* HfVTe4 [P2/m]: r2SCAN with spin–orbit coupling magnetic polarization J (spin only) 0.10 T
* monoclinic HfO2, lutetium–calcium defect pair (Lu_{Hf}–Ca_{Hf}): r²SCAN (remark: the host may rearrange around Ca_Hf–Lu_Hf(0); the host may rearrange around Ca_Hf–Lu_Hf(-1)) trap level Et − Ev (0/-1) 0.22 eV
* AlSnSe2 [I4/mcm], electrons: r2SCAN with spin–orbit coupling (remark: The undoped crystal's own electrons and holes change the coefficient by 10 μV/K or more up to 10²¹ per cm³ at 300 K, up to 10²¹ at 600 K and up to 10²¹ at 900 K, and the second set's often at heavier doping and lower temperature too. Those values hang on the overlap, and on giving electrons and holes the same relaxation time. r2SCAN can close a real gap. HSE06 gives these bands no gap) max. power factor/τ (T = 300 K) 0.75 ×10¹⁰ W/(m K² s), max. power factor/τ (T = 600 K) 1.1 ×10¹⁰ W/(m K² s), max. power factor/τ (T = 900 K) 1.7 ×10¹⁰ W/(m K² s)
* Cd2Na4Si3O10 [C2/c]: r²SCAN static k value 6.3